DFT results

Ba4HfO6 (R-3c, No. 167) / SevenNet-l3i5 (machine-learned potential) / unit cell volume (hexagonal axes) 1249 Å³ / number of atoms in the cell 66 / volume per atom 18.92 Å³